compound & symmetry & theory & result \\
\hline
MgPd14Au & Amm2 & r2SCAN & energy above the convex hull 19 meV per atom; cohesive energy 4.04 eV atom⁻¹; density of states at the Fermi energy 1.09 per eV per atom; band-structure Sommerfeld coefficient γ$_{band}$ 41.1 mJ/(mol K²); crystallographic density D$_{x}$ 11.71 g cm⁻³; formation energy with SOC -0.129 eV atom⁻¹ \\
SrCuAl$_{2}$ & R3m & r2SCAN & energy above the convex hull 56 meV per atom; cohesive energy 3.49 eV atom⁻¹; density of states at the Fermi energy 0.38 per eV per atom; band-structure Sommerfeld coefficient γ$_{band}$ 3.56 mJ/(mol K²); crystallographic density D$_{x}$ 3.71 g cm⁻³ \\
CoSi$_{2}$Al$_{6}$ & P$\bar{6}$2m & PBEsol+DMFT & Sommerfeld constant 4.302 mJ/(mol K²) \\
Co$_{4}$Si$_{3}$ & R$\bar{3}$ & PET-OMat, harmonic, on a structure that the potential relaxed and DFT didn't & MLIP ratio of the top to the bottom of the first phonon gap (1 if gapless) 1.05; E$_{ZP}$ (ML potential) 47.6 meV per atom; vibrational contribution to the entropy at T = 298 K (ML potential) 164.5 J/(mol K) \\